First-principles data

1. Sc5Co4Au [P4/mmm, tetragonal]: r²SCAN hull distance 4 meV atom⁻¹, cohesive energy (E_coh) 4.66 eV atom⁻¹, electronic DOS g(EF) 0.35 per eV per atom, bare electronic specific heat coefficient γ 8.3 mJ/(mol K²), density 6.69 g/cm³
2. TaRu2P [Pnma, orthorhombic]: r²SCAN hull distance 0.0 meV atom⁻¹, cohesive energy (E_coh) 6.65 eV atom⁻¹, electronic DOS g(EF) 0.30 per eV per atom, bare electronic specific heat coefficient γ 2.80 mJ/(mol K²), density 12.26 g/cm³, formation energy with SOC -0.666 eV atom⁻¹
3. MnGa5 [I4/mcm, tetragonal]: r²SCAN hull distance 89 meV atom⁻¹, cohesive energy (E_coh) 2.93 eV atom⁻¹, electronic DOS g(EF) 0.45 per eV per atom, bare electronic specific heat coefficient γ 6.42 mJ/(mol K²), density 6.62 g/cm³
4. V2Mn2FeAl [Cmcm, orthorhombic], keeping the Nb2Mn2FeAl lattice: PBEsol+DMFT linear specific heat coefficient γ 83.10 mJ/(mol K²)
5. VCoGe [P63/mmc], -2.4% biaxial strain in the (0001) plane: PBEsol+DMFT linear specific heat coefficient γ 11.358 mJ/(mol K²)
6. TaW5Mo4 [P4/mmm, tetragonal], ε_biax = -1.5% in the (001) plane: PBEsol+DMFT linear specific heat coefficient γ 12.51 mJ/(mol K²)
7. Mg3TaPd12 [P4/mmm]: r²SCAN hull distance 19 meV atom⁻¹, cohesive energy (E_coh) 4.39 eV atom⁻¹, electronic DOS g(EF) 0.82 per eV per atom, bare electronic specific heat coefficient γ 31.0 mJ/(mol K²), density 10.45 g/cm³, formation energy with SOC -0.493 eV atom⁻¹
8. Ti3GaC2 [P63/mmc, hexagonal]: r²SCAN vibrational contribution to the entropy at 50 K 6.0 J/(mol K), vibrational contribution to the entropy at 100 K 24.0 J/(mol K), vibrational contribution to the entropy at 200 K 69.0 J/(mol K), vibrational contribution to the entropy at 298 K 109.2 J/(mol K), vibrational contribution to the entropy at 600 K 198.6 J/(mol K), vibrational contribution to the entropy at 1000 K 271.2 J/(mol K)
9. Ca2Pt2Ge3 [Cmcm]: r²SCAN hull distance 72 meV atom⁻¹, cohesive energy (E_coh) 4.68 eV atom⁻¹, electronic DOS g(EF) 0.27 per eV per atom, bare electronic specific heat coefficient γ 4.48 mJ/(mol K²), density 8.38 g/cm³, formation energy with SOC -0.781 eV atom⁻¹
10. Sr4Mo3O10 [Immm, orthorhombic]: r2SCAN+U hull distance 26 meV atom⁻¹, electronic DOS g(EF) 0.12 per eV per atom, bare electronic specific heat coefficient γ 4.8 mJ/(mol K²), density 5.79 g/cm³
11. Pr3CoGe2 [Pnma]: r²SCAN hull distance 59 meV atom⁻¹, electronic DOS g(EF) 0.48 per eV per atom, bare electronic specific heat coefficient γ 6.84 mJ/(mol K²), density 6.85 g/cm³, total mag. moment w/o 4f contribution 0.07 μB per formula unit
12. Zr2Mo [C2/m, monoclinic]: r²SCAN hull distance 101 meV atom⁻¹, cohesive energy (E_coh) 5.63 eV atom⁻¹, electronic DOS g(EF) 1.08 per eV per atom, bare electronic specific heat coefficient γ 7.65 mJ/(mol K²), density 7.53 g/cm³
13. corundum-type V2O3, +1% biaxial strain parallel to (11-20), zero out-of-plane strain: PBEsol+DMFT linear specific heat coefficient γ 85.75 mJ/(mol K²)
14. Fe2Ru4GaAl [P4/mmm, tetragonal]: r²SCAN hull distance 0.0 meV atom⁻¹, cohesive energy (E_coh) 5.43 eV atom⁻¹, electronic DOS g(EF) 0.62 per eV per atom, bare electronic specific heat coefficient γ 11.68 mJ/(mol K²), density 9.68 g/cm³
15. ScHfIrGa [P4mm, tetragonal]: r²SCAN hull distance 101 meV atom⁻¹, cohesive energy (E_coh) 5.87 eV atom⁻¹, electronic DOS g(EF) 0.48 per eV per atom, bare electronic specific heat coefficient γ 4.48 mJ/(mol K²), density 11.33 g/cm³, formation energy with SOC -0.774 eV atom⁻¹
16. Hf2Rh9Sn [P4/mmm]: r²SCAN hull distance 2 meV atom⁻¹, cohesive energy (E_coh) 6.03 eV atom⁻¹, electronic DOS g(EF) 0.73 per eV per atom, bare electronic specific heat coefficient γ 20.6 mJ/(mol K²), density 12.89 g/cm³, formation energy with SOC -0.612 eV atom⁻¹
17. LaSnBi3 [Pbcm, orthorhombic]: r2SCAN+rVV10 hull distance 78 meV atom⁻¹, cohesive energy (E_coh) 3.52 eV atom⁻¹, electronic DOS g(EF) 0.38 per eV per atom, bare electronic specific heat coefficient γ 4.45 mJ/(mol K²), density 9.34 g/cm³, formation energy with SOC -0.453 eV atom⁻¹
18. fergusonite YNbO4 [C2/c, monoclinic]: r²SCAN Cv(50 K) 14.4 J/(mol K), Cv(100 K) 46.2 J/(mol K), Cv(200 K) 90.0 J/(mol K), Cv(298 K) 113.4 J/(mol K), Cv(600 K) 138.0 J/(mol K), Cv(1000 K) 145.2 J/(mol K)
19. Cu3NiAl6 [Amm2, orthorhombic]: PBEsol+DMFT linear specific heat coefficient γ 8.80 mJ/(mol K²)
20. Ti2WPd3Ge3 [Amm2]: PBEsol+DMFT linear specific heat coefficient γ 18.225 mJ/(mol K²)
21. FrZnSbTe3 [Cmcm, orthorhombic]: r2SCAN+rVV10 hull distance 0.0 meV atom⁻¹, electronic DOS g(EF) 0.02 per eV per atom, bare electronic specific heat coefficient γ 0.30 mJ/(mol K²), density 6.09 g/cm³, formation energy with SOC -0.595 eV atom⁻¹
22. Fe2Ru9Cu [P4/mmm, tetragonal], ε_biax = +0.75% in the (001) plane: PBEsol+DMFT linear specific heat coefficient γ 50.05 mJ/(mol K²)
23. La2AuP2O [C2/m]: r²SCAN hull distance 0.0 meV atom⁻¹, cohesive energy (E_coh) 5.44 eV atom⁻¹, electronic DOS g(EF) 0.03 per eV per atom, bare electronic specific heat coefficient γ 0.42 mJ/(mol K²), density 7.22 g/cm³, formation energy with SOC -1.965 eV atom⁻¹
24. non-crystalline HZO (Hf:Zr = 82:18): r2SCAN+rVV10 (remark: a learned potential made the glass) vibrational entropy at room temperature 2.42 k_B per atom, vibrational zero-point energy 67.7 meV atom⁻¹
25. Ca6Ni2Ag [Immm]: r²SCAN hull distance 54 meV atom⁻¹, cohesive energy (E_coh) 2.82 eV atom⁻¹, electronic DOS g(EF) 0.67 per eV per atom, bare electronic specific heat coefficient γ 14.22 mJ/(mol K²), density 3.05 g/cm³
26. Y8CP6 [Fm-3m, cubic]: a learned potential, quasi-harmonic to first order, at constant pressure, on a structure that the potential relaxed and DFT didn't heat capacity at constant pressure at 300 K by a learned potential 340 J/(mol K)
27. SrPd3Al2 [Cmcm, orthorhombic]: r²SCAN hull distance 49 meV atom⁻¹, cohesive energy (E_coh) 4.36 eV atom⁻¹, electronic DOS g(EF) 0.39 per eV per atom, bare electronic specific heat coefficient γ 5.58 mJ/(mol K²), density 6.54 g/cm³
28. anatase TiO2 [I41/amd, tetragonal]: PBEsol αV/3 (300 K) 4.894 ppm/°C, heat-capacity-weighted average of the mode Grüneisen parameters at room temperature 0.971, Cp at room temperature 56.25 J/(mol K), S_298.15 51.87 J/(mol K); vs lab value: linear thermal expansion coefficient = 10.2 10⁻⁶/K (anatase, polycrystal), heat capacity = 56.7 J/(mol K) (anatase, 298 K), standard entropy = 49.92 J/(mol K) (anatase, 298 K); TiO2 (rutile, P42/mnm): Grüneisen parameter = 1.65 (293 K)
29. W2RhPt [P4/mmm, tetragonal]: r²SCAN hull distance 34 meV atom⁻¹, cohesive energy (E_coh) 6.96 eV atom⁻¹, electronic DOS g(EF) 0.60 per eV per atom, bare electronic specific heat coefficient γ 5.60 mJ/(mol K²), density 18.5 g/cm³, formation energy with SOC -0.184 eV atom⁻¹
30. Fe2Ni7Zn2 [P-1, triclinic]: r²SCAN hull distance 100 meV atom⁻¹, cohesive energy (E_coh) 4.15 eV atom⁻¹, electronic DOS g(EF) 0.63 per eV per atom, bare electronic specific heat coefficient γ 16.3 mJ/(mol K²), density 8.83 g/cm³
31. Ag3NiBr2F6 [C2/m, monoclinic]: r2SCAN+U hull distance 113 meV atom⁻¹, electronic DOS g(EF) 0.19 per eV per atom, bare electronic specific heat coefficient γ 5.5 mJ/(mol K²), density 5.50 g/cm³
32. NiRh2Zn8 [Immm, orthorhombic]: r²SCAN hull distance 79 meV atom⁻¹, cohesive energy (E_coh) 2.74 eV atom⁻¹, electronic DOS g(EF) 0.31 per eV per atom, bare electronic specific heat coefficient γ 8.1 mJ/(mol K²), density 8.72 g/cm³